Calculated properties

When amorphous Y$_{0.8}$B$_{0.2}$O$_{1.5}$ on a 4H-SiC substrate is calculated with r2SCAN with hybrid band edges (remark: a learned potential made the glass), the VBO (semiconductor − the insulator) is 2.502 eV.
We ran DFT-r2SCAN on Ca$_{2}$RhIr$_{3}$Sn$_{4}$ [C222] and found that its unit-cell parameter a is 6.259 angstrom, its unit-cell parameter b is 6.269 angstrom and its c is 10.93 angstrom.
When MoPdPt$_{4}$ [C2/m] is calculated with DFT-r2SCAN, the imaginary part of the interband dielectric function at 3 eV is 18 and the imaginary part of the interband dielectric function at 5 eV is 6.8.
When ZnInCrSe$_{4}$ [Imma] is calculated with DFT-r2SCAN, the frequency of the highest phonon mode is 273 cm-1, the highest zone-centre LO frequency is 273 cm-1, the mean vibrational frequency is 154 cm-1, the Θ$_{D}$ from the first moment of the phonon DOS is 294 K, the width of the widest forbidden frequency range between phonon bands is 0 cm-1 and the vibrational energy at 0 K is 28.5 meV/atom.
When Sr$_{3}$InO (110) [Pm$\bar{3}$m] (outermost layer 0.5 Sr (out of 2 Sr), subsurface SrInO) is calculated with r2SCAN+rVV10, the work function Φ is 2.92 eV.
We ran DFT-r2SCAN on LuCm$_{3}$V$_{4}$O$_{16}$ [C222] and found that its per-atom curium 5f orbital population (occupied states) is 7.1, its occupied Cm 5f band center relative to the VBM is -0.49 eV, its per-atom electron population of the occupied V(3d) states is 2.9, its normalized first moment of the occupied V 3d projected density of states about the VBM is -3.78 eV, its per-atom electron population of the occupied O(2p) states is 4.8 and its normalized first moment of the occupied O 2p projected density of states about the VBM is -2.77 eV.
We ran DFT-r2SCAN on Er$_{3}$NiAl$_{3}$Ge$_{2}$ [P$\bar{6}$2m] and found that its R(450 nm) is 52 %, its R(550 nm) is 48 %, its R(633 nm) is 51 % and its R(650 nm) is 52 %.
When Ba$_{2}$AgBi [Fm$\bar{3}$m] is calculated with r2SCAN+rVV10, the elastic stiffness constant C$_{11}$ is 58.1 GPa, the elastic stiffness constant C$_{12}$ is 17.7 GPa and the elastic stiffness constant C$_{44}$ is 16.7 GPa.